- TlPbCl3 in R3c: r2SCAN, of the electrons alone, at long wavelengths optical anisotropy Δn 0.056, RI 2.012